DFT results

PBEsol run on In4AlP5 (I-4m2) finished: unit cell volume = 486.1 Å³, number of atoms in the cell = 20